Crystal & Symmetry & Case & Theory & r2SCAN E$_{ads}$(H$_2$S, molecular) [eV] \\
\hline
Ni6As7 & P-6m2 & (0001) surface & r²SCAN & -0.11 \\